{"compound": "tetragonal TiV5W4", "space_group": "No. 123", "method": "r²SCAN", "EFG V_zz (Ti) [×10²¹ V/m²]": -1.06, "EFG asymmetry (Ti)": 0.00, "Ti NQCC (absolute value) [MHz]": 6.34, "frequency of the uppermost Ti NQR line [MHz]": 1.36}
{"compound": "orthorhombic Sr3Mg2Au3In", "space_group": "No. 38", "method": "r²SCAN", "EFG V_zz (Mg) [×10²¹ V/m²]": 0.79, "EFG asymmetry (Mg)": 0.56, "Mg NQCC (absolute value) [MHz]": 3.78, "frequency of the uppermost Mg NQR line [MHz]": 1.08, "EFG V_zz (In) [×10²¹ V/m²]": 3.21, "EFG asymmetry (In)": 0.14}
{"compound": "monoclinic KCd4V3O12", "space_group": "No. 9", "method": "r²SCAN", "EFG V_zz (K) [×10²¹ V/m²]": -2.02, "EFG asymmetry (K)": 0.80, "K NQCC (absolute value) [MHz]": 2.94, "frequency of the uppermost K NQR line [MHz]": 1.62}
{"compound": "BaZn4", "space_group": "I4/mmm", "method": "r²SCAN", "EFG V_zz (Ba) [×10²¹ V/m²]": -3.62, "EFG asymmetry (Ba)": 0.00, "Ba NQCC (absolute value) [MHz]": 20.7, "frequency of the uppermost Ba NQR line [MHz]": 10.3}